| crystal | system | theory | E_b (> 0 is attractive) for (Li_Mg–H_i)^{0} from Li_Mg^{1-} + H_i^{1+} [eV] | E_b (> 0 is attractive) for (Li_Mg–H_i)^{2-} from Li_Mg^{1-} + H_i^{1-} [eV] |
|---|---|---|---|---|
| rock-salt MgO | H–Li complex (H_i–Li_Mg) | r2SCAN | 1.25 | -0.31 |